Computed values

* rhombohedral Pd<sub>12</sub>SrB<sub>6</sub> in R-3m, No. 166: r2SCAN energy of formation -0.3 eV per atom
* BaZn2InSn in P4/nmm: r2SCAN energy of formation -0.5 eV per atom
* monoclinic Pd<sub>2</sub>Y<sub>3</sub>Ge<sub>4</sub> in C2/m, No. 12: r2SCAN energy of formation -0.9 eV per atom
* Sr2ZrPt4Ga3 in P-4m2: r2SCAN energy of formation -0.9 eV per atom
* monoclinic Th<sub>3</sub>Y in C2/m, No. 12: r²SCAN+rVV10 energy of formation 0.0 eV per atom
* rhombohedral Tb<sub>2</sub>B in R-3m, No. 166: PBEsol energy of formation 0.1 eV per atom
* hexagonal InNi<sub>2</sub>Zn in P6<sub>3</sub>/mmc, No. 194: PBEsol energy of formation -0.2 eV per atom
* Ca3Ga4O9 in Cmm2: HSE06 energy of formation -2.4 eV per atom
* hexagonal La<sub>3</sub>CSb in P6<sub>3</sub>/mmc, No. 194: r²SCAN+rVV10 energy of formation -0.8 eV per atom
* PAt3O4 in Cccm: r²SCAN+rVV10 energy of formation -0.9 eV per atom
* rhombohedral ordered Cd<sub>0.6</sub>Hg<sub>0.4</sub>S<sub>0.2</sub>Se<sub>0.8</sub> in R3m, No. 160: r²SCAN+SOC energy of formation -0.6 eV per atom
* orthorhombic AlBP<sub>2</sub> in Pmn2<sub>1</sub>, No. 31: r2SCAN energy of formation -0.4 eV per atom
* orthorhombic Y<sub>2</sub>LaS<sub>4</sub> in Cmcm, No. 63: r2SCAN energy of formation -2.4 eV per atom
* chalcopyrite BeGeN<sub>2</sub>: r2SCAN energy of formation -0.7 eV per atom
* rhombohedral Al<sub>4</sub>RuRh<sub>2</sub> in R3m, No. 160: r²SCAN+rVV10 energy of formation -0.4 eV per atom
* Sc4As2SeS in P2/m: r2SCAN energy of formation -1.8 eV per atom
* orthorhombic Mo<sub>3</sub>TaW<sub>2</sub> in Cmm2, No. 35: PET-OMAD-S (machine-learned potential) energy of formation 0.0 eV per atom
* monoclinic Ta<sub>2</sub>Zn<sub>3</sub>O<sub>8</sub> in C2/c, No. 15: r2SCAN energy of formation -2.4 eV per atom
* orthorhombic SnCs<sub>2</sub>P<sub>2</sub> in Ibam, No. 72: r²SCAN+rVV10 energy of formation -0.5 eV per atom
* ScIr2Ga4 in R-3m: optPBE-vdW energy of formation -0.6 eV per atom
* tetragonal Ga<sub>2</sub>Sr<sub>3</sub>O<sub>6</sub> in I4/mmm, No. 139: LDA energy of formation -2.8 eV per atom
* PtAgAu4 in Cmc21: r2SCAN energy of formation 0.0 eV per atom
* Mg2C3 in C2/m: PBEsol energy of formation 0.2 eV per atom [measured: Mg2C3 (Pnnm): formation enthalpy 80 kJ/mol (298 K)]
* rhombohedral V<sub>2</sub>In<sub>3</sub>F<sub>9</sub> in R-3c, No. 167: r²SCAN+U energy of formation -2.5 eV per atom